DFT results

Task: estimate the r2SCAN with HSE06 band edges result for chlorine substituting for oxygen in Ca$_3$TeO$_6$ [P2$_1$/c] (on the 4e position, fractional coordinates 0.26, 0.73, 0.43).
Answer: emission FWHM at 300 K for hole capture in charge state 0 0.79 eV

Task: estimate the PBEsol result for Sr$_2$Pb$_2$Ge$_2$Sb$_3$As [Cm].
Answer: aggregate shear-wave velocity V$_S$ 1.912 km/s and θ$_D$ from the mean sound velocity 204.8 K